| Formula | Space group | System | Theory | Result |
|---|---|---|---|---|
| Ba₃TiO₅ | I4/mcm, No. 140 | holes in the valence band | HSE06 + spin-orbit coupling | 600 K Seebeck coefficient when doped to 1e+18 carriers per cubic centimeter 796 uV/K; 600 K Seebeck coefficient when doped to 1e+19 carriers per cubic centimeter 597 uV/K; 600 K Seebeck coefficient when doped to 1e+20 carriers per cubic centimeter 399 uV/K; 600 K Seebeck coefficient when doped to 1e+21 carriers per cubic centimeter 201 uV/K |
| Cr2Cd2C | P-3m1 | - | GGA-PBEsol | density ρ 8.38 g/cm^3; energy above the convex hull of competing phases 110 meV atom⁻¹; DOS at the Fermi level 0.82 per eV per atom |
| niobium pentachloride (NbCl₅) | P2₁/c, No. 14 | - | r²SCAN+rVV10 | average Nb Bader charge 2.42 e; average Cl Bader charge -0.48 e |
| ZrTi2Mn9 | C2/m | - | r²SCAN | net magnetization 0.00 μB/atom |
| vanadium(III) fluoride (VF₃) | P2₁/c, No. 14 | - | r²SCAN+U | Curie point temperature 50 K; TMF 71 K; asymptotic Curie temperature 71 K; energy width of the spin-wave spectrum 38 meV; stiffness constant D in the magnon dispersion E = Dq² 40 meV Å²; exchange stiffness A 0.63 pJ/m |
| Ni₁₃Ir₃ | Amm2, No. 38 | - | r²SCAN | Bader volume averaged over Ni sites 10.4 Å3; Bader volume averaged over Ir sites 15.7 Å3 |
| Mg₂MnBr₆ | P3̄1m, No. 162 | - | r²SCAN+U+rVV10 | energy above the ground-state hull 0.0 meV atom⁻¹; density ρ 4.04 g/cm^3 |
| BaAg₂Bi₂ | P2₁/m, No. 11 | - | r²SCAN+rVV10 | bare conduction-electron plasma energy Ep 3.81 eV; minimum Drude plasma frequency over polarization directions 1.57 eV; lowest-energy plasmon 10.64 eV; fraction of incident sunlight absorbed by an opaque specimen 50 %; fraction of daylight transmitted by a 10-nm-thick film 29 %; width of the photon-energy range with hyperbolic dispersion 0.38 eV |